Computed values

compound  symmetry  method  result
ScAlN2  I41/amd  PET-OMat-S (machine-learned potential)  volume of the unit cell 162.3 Å³; number of formula units Z 4; volume per atom 10.15 Å³
In2SeS  R3m, rhombohedral  DFT (PBEsol)  volume of the unit cell (hexagonal axes) 290.0 Å³; number of atoms in the cell 12; volume per atom 24.17 Å³